CsTiSn2Cl8 [P-1] / r2SCAN+U+rVV10 / effective hole mass in the layer plane: 5.5 m0 / hole DOS mass mdh: 3.5 m0 / effective density of states at the valence band edge at 300 K: 1.6e+20 per cm³ / splitting between the top valence band and the next same-spin band: 0.68 eV / energy offset to the valence-band maximum of the other spin channel: 0.71 eV
PaSe2BrCl [P-1] / r2SCAN+rVV10 / effective hole mass in the layer plane: 3.0 m0 / hole DOS mass mdh: 4.9 m0 / effective density of states at the valence band edge at 300 K: 2.7e+20 per cm³ / splitting between the top valence band and the next same-spin band: 0.35 eV / energy offset to the valence-band maximum of the other spin channel: 1.53 eV
NH4Gd(C2O4)2·H2O [P2/c] / r2SCAN+rVV10 / effective hole mass in the layer plane: 3.3 m0 / hole DOS mass mdh: 6.6 m0 / effective density of states at the valence band edge at 300 K: 4.2e+20 per cm³ / splitting between the top valence band and the next same-spin band: 0.10 eV / energy offset to the valence-band maximum of the other spin channel: 0.02 eV
V3OF11 [P-1] / r2SCAN+U+rVV10 / effective hole mass in the layer plane: 5.7 m0 / hole DOS mass mdh: 11 m0 / effective density of states at the valence band edge at 300 K: 9e+20 per cm³ / splitting between the top valence band and the next same-spin band: 0.00 eV / energy offset to the valence-band maximum of the other spin channel: 0.15 eV
C16H20Co3N14O12 [P-1] / r2SCAN+rVV10 / effective hole mass in the layer plane: 12 m0 / hole DOS mass mdh: 8.9 m0 / effective density of states at the valence band edge at 300 K: 6.6e+20 per cm³ / splitting between the top valence band and the next same-spin band: 0.00 eV / energy offset to the valence-band maximum of the other spin channel: 0.31 eV
Cu2U3O8(CO3)2(OH)2·4H2O [P-1] / r2SCAN+rVV10 / effective hole mass in the layer plane: 6.9 m0 / hole DOS mass mdh: 6.4 m0 / effective density of states at the valence band edge at 300 K: 4.1e+20 per cm³ / splitting between the top valence band and the next same-spin band: 0.04 eV / energy offset to the valence-band maximum of the other spin channel: 0.19 eV